We ran PET-MAD-S 1.6 (machine-learned potential) on RhKSe2 in R-3m, rhombohedral and found that its cell volume (hexagonal axes, Z = 3) is 273.0 Å³.
When ZrPbO3 in Amm2, orthorhombic is calculated with DFT (PBE), the volume of the conventional unit cell (Z = 2) is 149.7 Å³ and the volume per atom is 14.97 Å³.
When Ti5Mn4Ru in P4/mmm is calculated with DFT (PBEsol), the conventional cell volume is 130.7 Å³, the number of atoms in the cell is 10 and the volume per atom is 13.07 Å³.
We ran DFT (r2SCAN) on Sn5C4Ge in Imm2, orthorhombic and found that its unit cell volume is 363.0 Å³ and its number of formula units Z is 2.